Computed values

SnZnCa2 in P2_1/m, #11 by DFT (r2SCAN) -> interband transition threshold 0.30 eV, plasmonic FOM (−Re ε/Im ε) at 633 nm 0.19, absorptance averaged over the solar spectrum in the opaque limit 43 %, daylight transmission at 10 nm thickness 26 %, width of the hyperbolic region 0.00 eV, mean ε2 over 800–2500 nm (interband only, no Drude term) 24